DFT results

Pb5 S1 Se5 (C2/m, no. 12)
functional: PBEsol
cell volume V (22 atoms): 623.8 Å³
volume per atom: 28.36 Å³